Simulation summary

[r²SCAN] CsBaPO4 in P21/m: ΔE_hull = 27 meV/atom, cohesive energy (E_coh) = 5.32 eV/atom, ρ = 4.25 g/cm^3
[r²SCAN+rVV10] Tl2UO2S2 in C2/m: ΔE_hull = 61 meV/atom, cohesive energy (E_coh) = 4.94 eV/atom, ρ = 7.66 g/cm^3, formation energy per atom including spin-orbit coupling = -1.690 eV/atom
[r²SCAN+rVV10] orthorhombic C15H9N in Fdd2, no. 43: ΔE_hull = 345 meV/atom, cohesive energy (E_coh) = 5.45 eV/atom, ρ = 1.35 g/cm^3
[r²SCAN+rVV10] Fr2AuCl5 in I4mm: ΔE_hull = 23 meV/atom, ρ = 5.03 g/cm^3, formation energy per atom including spin-orbit coupling = -1.439 eV/atom
[r²SCAN] orthorhombic barium lanthanum hydride BaLa2H8 in Immm, no. 71: ΔE_hull = 7 meV/atom, cohesive energy (E_coh) = 3.26 eV/atom, ρ = 4.89 g/cm^3
[r²SCAN+U] monoclinic vanadyl difluoride (VOF2) in P2_1/c, no. 14: ΔE_hull = 27 meV/atom, ρ = 3.53 g/cm^3 [measured: VOF2 (phase not stated): density 3.396 g/cm³ (293 K, pycnometry)]
[r²SCAN+rVV10] monoclinic Cs3OF in P2_1/m, no. 11: ΔE_hull = 38 meV/atom, cohesive energy (E_coh) = 3.06 eV/atom, ρ = 4.84 g/cm^3
[r²SCAN] triclinic copper(II) tungstate (CuWO4) in P-1, no. 2: ΔE_hull = 45 meV/atom, cohesive energy (E_coh) = 5.62 eV/atom, ρ = 6.07 g/cm^3, formation energy per atom including spin-orbit coupling = -1.745 eV/atom [measured: CuWO4 (distorted wolframite, P-1): density 7.79 g/cm³ (single crystal, X-ray density, X-ray diffraction)]
[r²SCAN] rhombohedral Sr10N5Br4Cl in R-3m, no. 166: ΔE_hull = 0.0 meV/atom, cohesive energy (E_coh) = 3.98 eV/atom, ρ = 4.46 g/cm^3
[r²SCAN] Na4P2O7 in P212121: ΔE_hull = 0.0 meV/atom, cohesive energy (E_coh) = 4.80 eV/atom, ρ = 2.63 g/cm^3 [measured: density 2.534 g/cm³ (298 K)]
[r²SCAN+rVV10] rhombohedral BaSrMgPd intermetallic in R3m, no. 160: ΔE_hull = 77 meV/atom, cohesive energy (E_coh) = 2.92 eV/atom, ρ = 3.90 g/cm^3
[r²SCAN] TaNb3V4O20 in Pm: ΔE_hull = 0.0 meV/atom, cohesive energy (E_coh) = 6.42 eV/atom, ρ = 3.54 g/cm^3, formation energy per atom including spin-orbit coupling = -2.746 eV/atom
[r²SCAN+rVV10] tetragonal potassium tetrachloropalladate (K2PdCl4) in P4/mmm, no. 123: ΔE_hull = 0.0 meV/atom, cohesive energy (E_coh) = 3.31 eV/atom, ρ = 2.76 g/cm^3 [measured: density 2.67 g/cm³ (298 K)]
[r²SCAN+rVV10] tetragonal beryllium indium chloride BeIn2Cl4 in I-42m, no. 121: ΔE_hull = 0.0 meV/atom, cohesive energy (E_coh) = 3.40 eV/atom, ρ = 3.85 g/cm^3
[r²SCAN+U] triclinic KMn(SO4)2 in P-1, no. 2: ΔE_hull = 0.0 meV/atom, ρ = 2.90 g/cm^3
[r²SCAN+U] Fr2RbCeCl6 in Fm-3m: ΔE_hull = 27 meV/atom, ρ = 3.67 g/cm^3
[r²SCAN+rVV10] orthorhombic barium cadmium sulfide BaCd2S3 in Cmc2_1, no. 36: ΔE_hull = 97 meV/atom, cohesive energy (E_coh) = 3.62 eV/atom, ρ = 4.34 g/cm^3
[r²SCAN+rVV10] orthorhombic Tl3IBr2 in Immm, no. 71: ΔE_hull = 36 meV/atom, cohesive energy (E_coh) = 2.75 eV/atom, ρ = 6.56 g/cm^3, formation energy per atom including spin-orbit coupling = -0.758 eV/atom
[r²SCAN+rVV10] C17H12O3S in P21: ΔE_hull = 214 meV/atom, cohesive energy (E_coh) = 5.31 eV/atom, ρ = 1.53 g/cm^3
[r²SCAN] rhombohedral europium oxyfluoride (EuOF) in R-3m, no. 166: ΔE_hull = 0.0 meV/atom, cohesive energy (E_coh) = 5.59 eV/atom, ρ = 7.37 g/cm^3 [measured: EuOF (phase not stated): density 7.37 g/cm³]
[r²SCAN+rVV10] rhombohedral RbGdTeS in R3m, no. 160: ΔE_hull = 34 meV/atom, cohesive energy (E_coh) = 4.53 eV/atom, ρ = 5.20 g/cm^3, formation energy per atom including spin-orbit coupling = -1.849 eV/atom
[r²SCAN+rVV10] tetragonal cesium rubidium cadmium bromide CsRb2CdBr5 in I4/mcm, no. 140: ΔE_hull = 12 meV/atom, cohesive energy (E_coh) = 2.95 eV/atom, ρ = 4.17 g/cm^3
[r²SCAN+rVV10] cubic potassium calcium chloride K6CaCl8 in Fm-3m, no. 225: ΔE_hull = 9 meV/atom, cohesive energy (E_coh) = 3.61 eV/atom, ρ = 1.94 g/cm^3
[r²SCAN+rVV10] orthorhombic Cs5Am2S4ICl8 in Immm, no. 71: ΔE_hull = 36 meV/atom, cohesive energy (E_coh) = 3.60 eV/atom, ρ = 4.18 g/cm^3, formation energy per atom including spin-orbit coupling = -1.946 eV/atom
[r²SCAN+rVV10] tetragonal thallium zinc bromide Tl4ZnBr6 in P4/mnc, no. 128: ΔE_hull = 25 meV/atom, cohesive energy (E_coh) = 2.78 eV/atom, ρ = 6.79 g/cm^3, formation energy per atom including spin-orbit coupling = -0.899 eV/atom
[r²SCAN] NH4YbP2O7 in P21/c: ΔE_hull = 0.0 meV/atom, cohesive energy (E_coh) = 4.87 eV/atom, ρ = 3.53 g/cm^3, formation energy per atom including spin-orbit coupling = -2.029 eV/atom
[r²SCAN] orthorhombic Rb2K2O(NO2)2 in Immm, no. 71: ΔE_hull = 46 meV/atom, cohesive energy (E_coh) = 3.47 eV/atom, ρ = 2.61 g/cm^3
[r²SCAN] stannite copper cobalt tin selenide: ΔE_hull = 0.0 meV/atom, cohesive energy (E_coh) = 3.59 eV/atom, ρ = 5.69 g/cm^3, formation energy per atom including spin-orbit coupling = -0.348 eV/atom [measured: density 5.66 g/cm³ (tetragonal, calculated from X-ray cell)]
[r²SCAN+rVV10] triclinic C28H26Cu2N6S4 in P-1, no. 2: ΔE_hull = 202 meV/atom, cohesive energy (E_coh) = 4.94 eV/atom, ρ = 1.70 g/cm^3
[r²SCAN+rVV10] monoclinic Ba6RhAs2I3 in C2/m, no. 12: ΔE_hull = 0.0 meV/atom, cohesive energy (E_coh) = 3.97 eV/atom, ρ = 5.08 g/cm^3, formation energy per atom including spin-orbit coupling = -1.491 eV/atom
[r²SCAN+U] CuMn2(AsO4)2 in P-1: ΔE_hull = 0.0 meV/atom, ρ = 4.53 g/cm^3
[r²SCAN+rVV10] monoclinic barium indium uranium sulfide Ba2InUS6 in P2_1/c, no. 14: ΔE_hull = 0.0 meV/atom, cohesive energy (E_coh) = 4.97 eV/atom, ρ = 5.21 g/cm^3, formation energy per atom including spin-orbit coupling = -1.818 eV/atom